Calculated properties

compound & symmetry & theory & result \\
\hline
orthorhombic Ag2PbSiS2Se2 & #42 & PET-OMAD-S (machine-learned potential) & cell volume V 769.9 Å³; number of atoms in the cell 32 \\
trigonal Mg4SnSiO8 & #156 & GGA-PBEsol & volume of the conventional unit cell 157.9 Å³; number of formula units Z 1 \\